Calculated properties

Nd2Ru2SnC in Immm by r2SCAN meta-GGA => unit cell volume (12 atoms) 256.7 Å³, volume per atom 21.39 Å³
Fe5NiO8 in Cm by r2SCAN+U => unit cell volume (28 atoms) 303.8 Å³